Calculated properties

At the r2SCAN level, monoclinic Ba3Ga4Pt2 (C2/m) shows a reflectance at a wavelength of 450 nm of 43 %, a reflectance at a wavelength of 550 nm of 49 %, a reflectance at a wavelength of 633 nm of 53 % and a reflectance at a wavelength of 650 nm of 54 %.